Calculated properties

Formula	Symmetry	System	Theory	Remark	ΔEf [eV/atom]
In2AlP2As	P3m1	-	r²SCAN+rVV10	doubtful: it includes the strain energy of another functional's geometry	-0.44
rhombohedral perovskite BiAlO3	-	-	vdW-DF-cx	-	-2.23
HoAl	Pbcm	-	DFT (PBE)	-	-0.42
ZrTiN2I2	Pmmn	spin-paired calculation	r²SCAN+rVV10	-	-1.51